As measured, Mn3SbN (P4/mmm, tetragonal antiperovskite) is found to have a Sommerfeld coefficient of 7.05 mJ/(mol K²).
As measured, Pb (Fm-3m, α, A1) is found to have a Sommerfeld coefficient of 3.1 mJ/(mol K²).
As measured, Ba (bcc) is found to have a Sommerfeld coefficient of 2.7 mJ/(mol K²).
As measured, CeRuSiH is found to have a Sommerfeld coefficient of 26 mJ/(mol K²).
CeSi1.83 (I41/amd, α-ThSi2 type, low-temperature value, spin-fluctuation fit) was studied experimentally, and its Sommerfeld coefficient equals 255 mJ/(mol K²).
As measured, NbN0.73C0.17 (Fm-3m, B1) is found to have a Sommerfeld coefficient of 4.33 mJ/(mol K²).
As measured, Y2C3 (I-43d, Pu2C3 type) is found to have a Sommerfeld coefficient of 6.3 mJ/(mol K²).
As measured, CeCu2Si2 (approximate, just above Tc) is found to have a Sommerfeld coefficient of 1000 mJ/(mol K²).